Calculations on CsPdPb (P4/nmm) with DFT-r2SCAN yield a magnetic moment per formula unit of 0.00 μB.

With r2SCANh, we obtain for Ca24 Ge1 O32 Ti3 (Pm-3m) a magnetic moment per formula unit of 0.00 μB.

With DFT-r2SCAN, we obtain for O8 Pb3 Sn1 (Immm) a magnetic moment per formula unit of 0.00 μB.

With PBE0, we obtain for Li1 O32 Sr23 Zr4 (Cm) (remark: the magnetic order is undecided) a magnetic moment per formula unit of 1.00 μB.

With DFT-r2SCAN, we obtain for CdGe2P2 (P1) a magnetic moment per formula unit of 0.00 μB.

With r2SCAN+rVV10, we obtain for La2 S5 Zr1 (Pbam) a magnetic moment per formula unit of 0.00 μB.

With DFT-r2SCAN, we obtain for Fe8 Zn1 (I4/mmm) a magnetic moment per formula unit of 21.07 μB.

Calculations on Sn4O(PO4)2 (I-42m) with r2SCAN+rVV10 yield a magnetic moment per formula unit of 0.00 μB.